compound & symmetry & method & result \\
\hline
Y2ZnIn3 & Cm, monoclinic & r2SCAN & cell volume (Z = 2) 286.8 Å³; volume per atom 23.90 Å³ \\
TiV2SiC4 & Pmm2, orthorhombic & PBEsol & cell volume (Z = 1) 90.69 Å³ \\